Calculated properties

r²SCAN with HSE06 band edges gives a LaB₆/6H-SiC(0001) Schottky junction (remark: this method failed its lab check) an electron barrier of -0.91 eV and a hole barrier of 3.82 eV.
hybrid DFT (HSE06) predicts that sodium lithium plutonium bromide (NaLiPuBr₆) (P3̄1c) has a computed least direct gap of 1.98 eV.